First-principles data

When Y7Sn3C2 (I4/mmm) is calculated with r2SCAN, the mean atoms-in-molecules (AIM) charge on Y is 1.62 e, the mean atoms-in-molecules (AIM) charge on Sn is -2.23 e and the mean atoms-in-molecules (AIM) charge on C is -2.34 e. We ran r2SCAN on Mg8Ir2Pd (Immm, orthorhombic) and found that its mean atoms-in-molecules (AIM) charge on Mg is 1.49 e, its mean atoms-in-molecules (AIM) charge on Ir is -4.24 e and its mean atoms-in-molecules (AIM) charge on Pd is -3.48 e.